Crystal; Space group; Method; Result
triclinic InB₃AsPSb₂; P1, #1; r²SCAN+rVV10; "unit-cell volume 146.2 Å³; number of formula units Z 1; volume per atom 18.27 Å³"
tetragonal HfTi₃N₄; P4/mmm, #123; DFT-PBEsol; "unit-cell volume 79.41 Å³; number of formula units Z 1"
ZrCuIn; F-43m; HSEsol; "unit-cell volume 232.0 Å³; number of atoms in the cell 12"
beta′-AgZn; Pm-3m, #221; WC; unit-cell volume (Z = 1) 30.53 Å³
triclinic Na₂Co₅Mo₄O₁₆Cl₄; P-1, #2; r²SCAN+U; "unit-cell volume 476.5 Å³; number of formula units Z 1; volume per atom 15.37 Å³"
Mg2TaO3F3; Cm; DFT-r2SCAN; "unit-cell volume 213.8 Å³; number of formula units Z 2"
monoclinic Li₄AuI₂Cl; P2/m, #10; DFT-PBEsol; "unit-cell volume 171.9 Å³; number of atoms in the cell 8"
monoclinic SrMg₂In₃Pd₂; Cm, #8; DFT-PBEsol; "unit-cell volume 358.1 Å³; number of formula units Z 2"